Simulation summary

[PBEsol] hexagonal Ru5Ni (space group P-6m2, #187): unit cell volume = 77.60 Å³, number of formula units Z = 1